Calculated properties

We ran PET-OMat-S (machine-learned potential) on Ga<sub>2</sub>AlAs<sub>3</sub> (space group Cm) and found that its cell volume (Z = 4) is 569.3 Å³. When Nb<sub>3</sub>Be<sub>2</sub>Ge<sub>2</sub> (space group Immm) is calculated with PBEsol, the cell volume V (14 atoms) is 195.2 Å³. When ZrTa<sub>4</sub>Nb<sub>5</sub> (space group P4/mmm) is calculated with r2SCAN, the unit cell volume is 185.0 Å³ and the number of atoms in the cell is 10. We ran rev-vdW-DF2 on manganese phosphorus triselenide (MnPSe<sub>3</sub>) (space group C2/m) and found that its cell volume V is 464.2 Å³ and its number of atoms in the cell is 20. When Sc2Bi2Te3 (space group R-3m) is calculated with PBE+D3(BJ), the conventional cell volume (hexagonal axes, 21 atoms) is 628.3 Å³. When Mg<sub>2</sub>AgZn<sub>3</sub> (space group R-3m) is calculated with r2SCAN, the unit cell volume (hexagonal axes, Z = 3) is 299.8 Å³. When Cd2SSe (space group R3m) is calculated with r2SCAN, the volume of the unit cell (hexagonal axes) is 325.7 Å³, the number of formula units Z is 3 and the volume per atom is 27.14 Å³. When zinc germanium nitride (ZnGeN<sub>2</sub>) (space group P-4m2) is calculated with r2SCAN, the conventional cell volume (4 atoms) is 45.08 Å³. We ran r2SCAN on CaBi<sub>2</sub>PtO<sub>6</sub> (space group R3) and found that its cell volume (hexagonal axes, Z = 3) is 425.7 Å³. We ran SevenNet-l3i5+D3(BJ) (machine-learned potential) on Al2Sn2Si2O11 (space group P-1) and found that its volume of the conventional unit cell is 244.5 Å³, its number of formula units Z is 1 and its volume per atom is 14.38 Å³. We ran PBEsol on VMn<sub>2</sub>Al<sub>5</sub> (space group I4/mmm) and found that its volume of the conventional unit cell (16 atoms) is 217.6 Å³. We ran r2SCAN on HfZrFe<sub>4</sub> (space group F-43m) and found that its volume of the unit cell is 352.6 Å³ and its number of formula units Z is 4. We ran PBE on AgAl (space group P-6m2) and found that its unit cell volume (Z = 1) is 33.83 Å³ and its volume per atom is 16.92 Å³. When double perovskite Ba<sub>2</sub>CaOsO<sub>6</sub> is calculated with rev-vdW-DF2, the conventional cell volume (Z = 4) is 587.4 Å³. We ran HSE06 on Ca<sub>3</sub>HgO (space group Pm-3m) and found that its cell volume is 114.2 Å³ and its number of atoms in the cell is 5. When SnSiO<sub>4</sub> (space group C2) is calculated with PBE+D3(BJ), the unit cell volume is 414.5 Å³ and the number of formula units Z is 4. When C15 LaMg2 (space group Fd-3m) is calculated with PBE, the volume of the unit cell is 679.3 Å³, the number of atoms in the cell is 24 and the volume per atom is 28.30 Å³. We ran r2SCAN on aluminum monotelluride (AlTe) (space group Fm-3m) and found that its volume of the conventional unit cell (8 atoms) is 199.1 Å³ and its volume per atom is 24.88 Å³. We ran r2SCAN on NaNpO2(AsO4) (space group P-1) and found that its volume of the unit cell is 282.6 Å³ and its number of formula units Z is 2. We ran PET-OMat-S (machine-learned potential) on Cu<sub>2</sub>CdSnSeTe<sub>3</sub> (space group Ama2) and found that its volume of the unit cell (32 atoms) is 946.8 Å³. When La2Rh (space group Fm-3m) is calculated with HSE06, the unit cell volume is 355.9 Å³ and the number of formula units Z is 4. When Mg<sub>15</sub>GeSe<sub>8</sub>S<sub>8</sub> (space group Fmm2) is calculated with r2SCANh, the conventional cell volume is 3150 Å³ and the number of atoms in the cell is 128. We ran optB88-vdW on Rb2AuAgTe2 (space group C2/m) and found that its cell volume V (12 atoms) is 485.2 Å³. We ran PBE on NaLuO<sub>2</sub> (space group R-3m) and found that its conventional cell volume (hexagonal axes) is 162.2 Å³ and its number of atoms in the cell is 12. We ran PET-MAD-S 1.6 (machine-learned potential) on aluminum diboride (AlB<sub>2</sub>) (space group P6/mmm) and found that its conventional cell volume (Z = 1) is 25.10 Å³. We ran PBEsol on RuRhPt<sub>2</sub>Al<sub>4</sub> (space group P4mm) and found that its cell volume is 109.5 Å³ and its number of formula units Z is 1. When Ti<sub>2</sub>PdAu<sub>2</sub> (space group Cmcm) is calculated with r2SCAN, the unit cell volume (Z = 4) is 328.4 Å³ and the volume per atom is 16.42 Å³. We ran SevenNet-0+D3(BJ) (machine-learned potential) on Li3SrAlTe4 (space group P-43m) and found that its cell volume V (9 atoms) is 272.4 Å³. We ran PBEsol on Be<sub>2</sub>Cd<sub>3</sub>SSe<sub>4</sub> (space group Imm2) and found that its unit cell volume (Z = 2) is 447.6 Å³. When eitelite Na<sub>2</sub>Mg(CO<sub>3</sub>)<sub>2</sub> is calculated with optB86b-vdW, the unit-cell volume (hexagonal axes, 33 atoms) is 346.5 Å³. When TaNbC<sub>2</sub> (space group R-3m) is calculated with PBE, the unit-cell volume (hexagonal axes) is 134.8 Å³ and the number of formula units Z is 3. When CoPdSn<sub>2</sub> (space group P-3m1) is calculated with PBEsol, the unit cell volume is 72.10 Å³ and the number of atoms in the cell is 4.